Task: estimate the r2SCAN result for Ag<sub>4</sub>Al<sub>5</sub> (#2).
Answer: permittivity at 633 nm (ε1) -28 and permittivity at 633 nm (ε2) 23

Task: estimate the r2SCAN result for YSc3Hf2N6 (C2/m).
Answer: permittivity at 633 nm (ε1) -1.1 and permittivity at 633 nm (ε2) 0.60

Task: estimate the r2SCAN result for Sc<sub>6</sub>Cu<sub>5</sub>Si (#65).
Answer: permittivity at 633 nm (ε1) -0.77 and permittivity at 633 nm (ε2) 11

Q: What does r2SCAN give for ScPdGa<sub>4</sub> (#63)?
A: The permittivity at 633 nm (ε1) is -2.2 and the permittivity at 633 nm (ε2) is 32.

Q: What does r2SCAN give for KPt5 (P6/mmm)?
A: The permittivity at 633 nm (ε1) is -11 and the permittivity at 633 nm (ε2) is 20.

Task: estimate the r2SCAN result for YAu<sub>8</sub>Ga<sub>2</sub> (#12).
Answer: permittivity at 633 nm (ε1) -13 and permittivity at 633 nm (ε2) 22

Task: estimate the r2SCAN result for HfPd<sub>7</sub> (#139).
Answer: permittivity at 633 nm (ε1) -2.8 and permittivity at 633 nm (ε2) 28

Task: estimate the r2SCAN result for TaMoC (#156).
Answer: permittivity at 633 nm (ε1) 1.5 and permittivity at 633 nm (ε2) 23

Q: What does r2SCAN give for Pd<sub>5</sub>ZnIn<sub>4</sub> (#123)?
A: The permittivity at 633 nm (ε1) is -5.8 and the permittivity at 633 nm (ε2) is 4.3.

Q: What does r2SCAN give for ScPd<sub>2</sub>Au (#59)?
A: The permittivity at 633 nm (ε1) is 4.2 and the permittivity at 633 nm (ε2) is 16.

Q: What does r2SCAN give for ScNi<sub>2</sub> (#227)?
A: The permittivity at 633 nm (ε1) is -15 and the permittivity at 633 nm (ε2) is 19.

Task: estimate the r2SCAN result for CaPtAs<sub>2</sub> (#10).
Answer: permittivity at 633 nm (ε1) 8.0 and permittivity at 633 nm (ε2) 13

Task: estimate the r2SCAN result for Rh<sub>3</sub>In<sub>3</sub>Ga (#166).
Answer: permittivity at 633 nm (ε1) -6.8 and permittivity at 633 nm (ε2) 15

Task: estimate the r2SCAN result for Rh<sub>5</sub>Cu<sub>5</sub>B<sub>2</sub> (#216).
Answer: permittivity at 633 nm (ε1) -5.9 and permittivity at 633 nm (ε2) 23

Task: estimate the r2SCAN result for Mg<sub>2</sub>AgAu<sub>3</sub> (#12).
Answer: permittivity at 633 nm (ε1) -16 and permittivity at 633 nm (ε2) 13

Q: What does r2SCAN give for Ti<sub>3</sub>NiIr<sub>2</sub>In<sub>2</sub>Ga (#38)?
A: The permittivity at 633 nm (ε1) is 5.6 and the permittivity at 633 nm (ε2) is 27.